Computed values

When RbBa2Os3O12 [No. 166] is calculated with r²SCAN, the calculated whole band gap of the insulating spin is 0.47 eV.
We ran r2SCAN+rVV10 on K4Ce3ZrS8 [No. 166] and found that its calculated whole band gap of the insulating spin is 2.73 eV.
When BaRu3O12 [No. 161] is calculated with r²SCAN, the calculated whole band gap of the insulating spin is 3.07 eV.
We ran r²SCAN on Eu2Co2O2SeS [P3m1] and found that its calculated whole band gap of the insulating spin is 2.24 eV.
We ran r²SCAN on Cs2Ni2PuS4 [C2/m] and found that its calculated whole band gap of the insulating spin is 2.11 eV.
We ran r2SCAN+U on U4PuO10 [No. 166] and found that its calculated whole band gap of the insulating spin is 4.24 eV.
We ran r²SCAN on K6AgSn2 [R-3m] and found that its calculated whole band gap of the insulating spin is 0.26 eV.
We ran r2SCAN+U on A-site-ordered perovskite CaCu3Fe4O12 [No. 204] and found that its calculated whole band gap of the insulating spin is 0.51 eV.